- tetragonal Na$_3$TaSe$_4$ (I$\bar{4}$2m): SevenNet-0 (machine-learned potential) shear modulus (Hill average) 4.68 GPa, Young's modulus (Hill average) 12.71 GPa, elastic constant C11 21.46 GPa, elastic constant C12 14.11 GPa, elastic constant C13 11.22 GPa, elastic constant C33 19.25 GPa